First-principles data

According to DFT-r2SCAN, TaRh3Zn2 [P4/mmm] has a real part of the dielectric constant at a wavelength of 633 nm of 3.1 and an imaginary part of the dielectric constant at a wavelength of 633 nm of 18.
According to DFT-r2SCAN, Sc5IrGa4 [P4/mmm] has a real part of the dielectric constant at a wavelength of 633 nm of -1.1 and an imaginary part of the dielectric constant at a wavelength of 633 nm of 26.
According to DFT-r2SCAN, TiVGeC [P-3m1, No. 164] has a real part of the dielectric constant at a wavelength of 633 nm of 2.8 and an imaginary part of the dielectric constant at a wavelength of 633 nm of 18.
According to DFT-r2SCAN, SrPtP2 [P2/m, No. 10] has a real part of the dielectric constant at a wavelength of 633 nm of 11 and an imaginary part of the dielectric constant at a wavelength of 633 nm of 18.